First-principles data

We ran PBEsol on Mg3Zn2CdSe6 [P31m] and found that its volume of the unit cell is 302.3 Å³, its number of atoms in the cell is 12 and its volume per atom is 25.19 Å³.
When fergusonite NbYO4 is calculated with MACE-MPA-0 (machine-learned potential), the unit cell volume is 308.8 Å³, the number of formula units Z is 4 and the volume per atom is 12.87 Å³.
When LiSiB6 [R-3m] is calculated with r2SCAN, the cell volume V (hexagonal axes, Z = 6) is 416.2 Å³.
We ran N12 on RbGeH3 [P2_1/m] and found that its cell volume V (10 atoms) is 189.9 Å³.
When SnCoY [Pnma] is calculated with r2SCAN+rVV10, the volume of the conventional unit cell (Z = 4) is 238.1 Å³.
When YB2 [I4/mmm] is calculated with OFR2, the cell volume V is 92.61 Å³, the number of formula units Z is 2 and the volume per atom is 15.44 Å³.
We ran r2SCAN on Sn2Pt2VY [Pmn2_1] and found that its cell volume is 255.5 Å³, its number of atoms in the cell is 12 and its volume per atom is 21.29 Å³.
We ran PBEsol on C15 Pt2Pr and found that its cell volume is 461.5 Å³ and its number of formula units Z is 8.